Compound & Space group & Functional & Result \\
\hline
Au$_{2}$Ni$_{3}$La & P6/mmm, hexagonal & r²SCAN & d ln μ/d ln V of the magnetic moment μ 7.65; bulk modulus 138 GPa \\
PdCo$_{5}$S$_{8}$ & F$\bar{4}$3m, cubic & r²SCAN & d ln μ/d ln V of the magnetic moment μ 2.81 \\
Mn$_{3}$Zr$_{2}$Si$_{4}$ & P2$_{1}$/c, monoclinic & r²SCAN & d ln μ/d ln V of the magnetic moment μ 1.44; bulk modulus 119 GPa \\
V2CrPd9 & P4/mmm & r²SCAN & d ln μ/d ln V of the magnetic moment μ 1.07; bulk modulus 173 GPa \\